First-principles data

Bi2Cu2O2TeSe in P4mm by r2SCAN (remark: without LO-TO splitting) -> top optical phonon 396 cm-1